Task: estimate the DFT-HSE06 result for PbTbF5 (space group P3m1) (remark: 4f levels left out).
Answer: theoretical band gap 5.20 eV

Task: estimate the r2SCAN+rVV10 result for amorphous Sb34Se66 (remark: this method failed its lab check; its conductivities tend to be low).
Answer: Allen-Feldman thermal conductivity (600 K) 0.171 W/(m K)

Task: estimate the PBEsol+DMFT result for Ir3Co4 (space group Imm2) (remark: not the ground state).
Answer: largest lasting moment of a d shell in the paramagnet 0.818 μB, largest instantaneous moment of a d shell 1.640 μB and mass enhancement of the quasiparticles 1.919

Task: estimate the DFT-r2SCAN result for NiY$_4$Zn$_3$ (space group P4/mmm, tetragonal).
Answer: volume 21.7 Å³ per atom

Task: estimate the r2SCAN + SOC result for CuLaSTe (space group P2$_1$/c, monoclinic) (remark: The undoped crystal's own electrons and holes change the coefficient by 10 μV/K or more up to 10¹⁸ per cm³ at 600 K and up to 10¹⁹ at 900 K, and the second set's often at heavier doping and lower temperature too. Those values hang on the gap, and on giving electrons and holes the same relaxation time. r2SCAN usually makes a gap too narrow. HSE06 gives these bands a gap of 0.87 eV).
Answer: undoped conductivity over relaxation time (third, 300 K) 1.4e-05 ×10¹⁸ per Ω m s, undoped conductivity over relaxation time (third, 600 K) 0.0077 ×10¹⁸ per Ω m s and undoped conductivity over relaxation time (third, 900 K) 0.085 ×10¹⁸ per Ω m s

Task: estimate the r2SCAN+rVV10 result for C$_{14}$H$_8$CuF$_4$N$_4$O$_4$ (space group P$\bar{1}$, triclinic).
Answer: electron mass (at 2° from [110]) 6.6 m_e

Task: estimate the DFT-r2SCAN result for GeK$_2$O$_{15}$Si$_6$ (space group Cc, monoclinic).
Answer: energy above hull 0.0 meV/atom, cohesive energy 5.97 eV/atom and density 2.91 g/cm³

Task: estimate the DFT-r2SCAN result for Ba$_2$CsF$_9$Zn$_2$ (space group R3m, rhombohedral).
Answer: electrons per atom (filled shells, Cs 5p) 5.9, band centre from the valence band top (filled shells, Cs 5p) -4.76 eV, electrons per atom (filled shells, Ba 5p) 6.0, band centre from the valence band top (filled shells, Ba 5p) -9.71 eV, electrons per atom (filled shells, Zn 3d) 10 and band centre from the valence band top (filled shells, Zn 3d) -2.96 eV

Task: estimate the DFT-r2SCAN result for Ru$_5$V$_7$ (space group Cmmm, orthorhombic).
Answer: volume 13.3 Å³ per atom

Task: estimate the DFT-r2SCAN result for In$_4$MgMnS$_8$ (space group R3m, rhombohedral) (evaluated at temperature T = 300 K).
Answer: cubic forces at classical thermal displacements percent of harmonic 19, four phonon percent of heat carrying phonons scattering 8 and tunnelling percent of conductivity 5

Task: estimate the r2SCAN + SOC result for BCo$_3$YZn (space group P6/mmm, hexagonal).
Answer: magnetic anisotropy constant -0.73 MJ/m³, magnetic anisotropy energy -0.12 meV per magnetic atom and spin magnetisation 0.32 T

Task: estimate the DFT-HSE06 result for the XPS P 2p3/2 signal of chalcopyrite-type P$_2$SiZn.
Answer: binding energy from the valence band top 128.05 eV

Task: estimate the rVV10 result for O$_3$PdSe (space group P2$_1$/m, monoclinic) ((001) plane strained biaxially by -2.4%, remaining dimensions unchanged) (remark: doubtful: it relaxed to a cell whose proportions differ from the given one's by over 8%).
Answer: lowest optical phonon at the zone centre (negative if imaginary) 99.33 cm⁻¹

Task: estimate the DFT-r2SCAN result for MoRh3Zn2 (space group P4/mmm).
Answer: permittivity at 633 nm (ε1) -4.5 and permittivity at 633 nm (ε2) 28

Q: What does r2SCAN+U give for MnO$_6$Ra$_2$Zr (space group Fm$\bar{3}$m, cubic)?
A: The sizes of spin moments (with spin-orbit coupling, Mn) is 2.70 μB.

Q: What does r2SCAN+rVV10 give for AgClO4Pb4 (space group No. 85)?
A: The bulk modulus is 24 GPa.